Crystal & Space group & lab value & Functional & Slack-model lattice thermal conductivity κ$_L$ at 300 K [W m-1 K-1] \\
\hline
rhombohedral Al$_3$AsO$_6$ & R-3 & - & Slack's formula on r²SCAN+rVV10's elastic constants & 2.9 \\
monoclinic cobalt diphosphide & P2$_1$/c & - & Slack's formula on r²SCAN's elastic constants & 46.8 \\
tetragonal Tl$_2$HgGeTe$_4$ & I-42m & - & Slack's formula on r²SCAN+rVV10's elastic constants & 1.0 \\
rhombohedral cesium zinc borate fluoride & R32 & - & Slack's formula on r²SCAN's elastic constants & 1.1 \\
orthorhombic BaGa$_2$Te$_4$ & Cccm & - & Slack's formula on r²SCAN's elastic constants & 1.3 \\
sphalerite-type cadmium selenide & - & CdSe (wurtzite, P63mc): thermal conductivity = 0.09 W/(cm K) (300 K) & Slack's formula on r²SCAN+rVV10's elastic constants & 1.7 \\